r2SCAN+rVV10 gives the silver indium gallium selenide Ag2InGaSe4 [I-4] a gallium 4s band centre (filled states only, valence band top at zero) of -7.62 eV, an electron occupation of the 4p subshell per gallium atom of 1.7, an electron occupation of the 4p subshell per selenium atom of 4.6 and a selenium 4p band centre (filled states only, valence band top at zero) of -2.90 eV.

r2SCAN+SOC gives electrons in BaSrMgWO6 [F-43m] a thermoelectric power at room temperature and a carrier density of 1e+18 cm⁻³ of -662 μV/K, a thermoelectric power at room temperature and a carrier density of 1e+19 cm⁻³ of -464 μV/K, a thermoelectric power at room temperature and a carrier density of 1e+20 cm⁻³ of -271 μV/K and a thermoelectric power at room temperature and a carrier density of 1e+21 cm⁻³ of -110 μV/K.

r²SCAN predicts that the Y-Pd-In-Al compound Y2Pd4InAl [P-3m1] has an atomic volume of 19.5 Å³ per atom.

HSE12 gives the Ti-Ta-Al compound TiTa2Al2 [P4/mbm] (remark: without LO-TO splitting) a highest phonon wavenumber at q = 0 (without LO–TO splitting) of 487 cm⁻¹.

r2SCAN+rVV10 predicts that P63/mmc Hf(0001) on P-4m2 Si3Ge(112) [diamond structure (110)] (remark: this method failed a lab check: work of separation) has an ideal work of separation (W_sep) of 3.63 J m⁻².

r²SCAN gives the strontium copper tin arsenide Sr2Cu4SnAs3 [P-4m2] (remark: metallic, and in good metals electrons carry most of the heat) a K/G of 2.12, a longitudinal sound velocity v_L of 4.39 km s⁻¹, a sound velocity v_T (shear mode) of 2.36 km s⁻¹, an average elastic wave velocity v_m of 2.64 km s⁻¹, a Debye characteristic temperature of 292 K and a theoretical minimum κ_L of 0.70 W/(m K).

r²SCAN gives the Ca-Rh-In compound CaRhIn6 [P4/mmm] a CIELAB lightness L* of 83, an a* coordinate in CIELAB color space of -1, a CIELAB b* (+ yellow, − blue) of -1 and a metric chroma C*_ab of 1.

rev-vdW-DF2 gives SnPtS2Te2 [P2/m] (+2.4% biaxial strain in the (001) plane) a lattice parameter a of 5.886 Å, a unit-cell edge length b of 4.026 Å, a unit-cell parameter c of 6.586 Å, a crystal density of 6.793 g/cm3, a mean nearest-neighbour (NN) spacing of 2.562 Å and a d_min(Pt–first shell) of 2.411 Å.

r2SCAN+rVV10 predicts that Ra4Sb4Se11 [Pnnm] has a magnetic moment per atom of 0.00 Bohr magnetons per atom.

r2SCAN+SOC predicts that electrons in LiSrSb [Pnma] (remark: The undoped crystal's own electrons and holes change the coefficient by 10 μV/K or more up to 10¹⁸ per cm³ at 900 K, and the second set's often at heavier doping and lower temperature too. Those values hang on the gap, and on giving electrons and holes the same relaxation time. r2SCAN usually makes a gap too narrow. HSE06 gives these bands a gap of 1.01 eV) has a thermoelectric power at 600 K and a carrier density of 1e+18 cm⁻³ of -568 μV/K, a thermoelectric power at 600 K and a carrier density of 1e+19 cm⁻³ of -373 μV/K, a thermoelectric power at 600 K and a carrier density of 1e+20 cm⁻³ of -201 μV/K and a thermoelectric power at 600 K and a carrier density of 1e+21 cm⁻³ of -76 μV/K.

HSE06 gives the cubic cadmium sulfide (100)/tetragonal zinc tin phosphide (100) interface, lattice match 3 (remark: not checked against measurements) a band offset VBM(CdS) − VBM(ZnSnP2) of -0.81 eV and a band offset CBM(CdS) − CBM(ZnSnP2) of -0.42 eV.

LDA predicts that Mg3N2 (magnesium nitride) [P6_3/mmc] (remark: without LO-TO splitting) has a highest phonon wavenumber at q = 0 (without LO–TO splitting) of 694 cm⁻¹.